Calculated properties

1. B1 K1 Mg1 O3 [P2_13]: a photodiode's simulation (drift-diffusion, with HSE06's gap and AMSET on r2SCAN's bands) photodiode f_3dB 0.24 GHz, bandwidth × quantum efficiency 0.01 GHz, saturation current density J_sat 45.9 A/cm², photodiode quantum efficiency (QE) at 193 nm 2 %